When Ge2Sb2Se5 (space group P-3m1) is calculated with rev-vdW-DF2, the unit cell volume (9 atoms) is 226.3 Å³.
We ran r²SCAN on CrVO3 (chromium vanadium oxide) (space group R3c) (remark: doubtful: two programs disagree under PBEsol) and found that its unit cell volume (hexagonal axes) is 299.3 Å³ and its number of atoms in the cell is 30.
We ran r²SCAN on CeTcAsN (space group P4/nmm) and found that its unit cell volume (8 atoms) is 139.8 Å³ and its volume per atom is 17.48 Å³.
We ran DFT-LDA on the Ni-Ag-Cu-Al compound Ni3AgCu2Al2 (space group Pmmm) and found that its unit cell volume (Z = 1) is 93.71 Å³.
When Li3BeGeP3 (space group Cm) is calculated with r²SCAN, the unit cell volume (Z = 2) is 259.7 Å³.
We ran PBE+D3(BJ) on SiC3 (space group P-6m2) and found that its unit cell volume is 49.36 Å³ and its number of atoms in the cell is 4.
When CaP (calcium phosphide) (space group P-6m2) is calculated with GGA-PBEsol, the unit cell volume is 93.29 Å³, the number of formula units Z is 2 and the volume per atom is 23.32 Å³.
We ran SevenNet-l3i5 (machine-learned potential) on K2ZnGeO4 (space group I-4) and found that its unit cell volume (16 atoms) is 255.0 Å³.
We ran r²SCAN+D4 on GeTa2MoO7(AsO4)2 (space group P2/c) and found that its unit cell volume (Z = 2) is 509.5 Å³.
When CrIr2Rh (space group Ama2) is calculated with r²SCAN, the unit cell volume is 218.6 Å³ and the number of atoms in the cell is 16.
We ran r²SCAN+rVV10 on Zn6MgS6Se (space group R3m) and found that its unit cell volume (hexagonal axes, 42 atoms) is 849.2 Å³.
When the Cd-Au-Ag compound Cd3Au3Ag2 (space group C2/m) is calculated with MACE-MPA-0 (machine-learned potential), the unit cell volume is 304.4 Å³ and the number of atoms in the cell is 16.
We ran HSE on the Nb-Mn-Ag-Pd compound Nb6Mn4AgPd (space group I4/mmm) and found that its unit cell volume is 363.6 Å³ and its number of formula units Z is 2.
When Sr6PtTi5O18 (strontium platinum titanium oxide) (space group C2/m) is calculated with r²SCAN, the unit cell volume is 718.2 Å³ and the number of atoms in the cell is 60.
When Na3Li2Cu5O6F2 (space group P2_1/m) is calculated with r²SCAN, the unit cell volume is 401.8 Å³, the number of atoms in the cell is 36 and the volume per atom is 11.16 Å³.
When Pb2Zn3S3Se2 (space group R3m) is calculated with HISS+SOC, the unit cell volume (hexagonal axes, Z = 3) is 782.5 Å³ and the volume per atom is 26.08 Å³.